Simulation summary

Zr<sub>5</sub>GaSi<sub>3</sub> (P6<sub>3</sub>/mcm) was studied in r²SCAN, where its nearest-neighbour bond length d(Zr–Ga) equals 2.68 Å, its nearest-neighbour bond length d(Zr–Si) equals 2.79 Å and its distance between nearest zirconium atoms equals 2.84 Å. Sr<sub>5</sub>Pt<sub>19</sub> (R-3m) was studied in r²SCAN, where its distance between nearest platinum atoms equals 2.68 Å and its nearest-neighbour bond length d(Sr–Pt) equals 3.13 Å.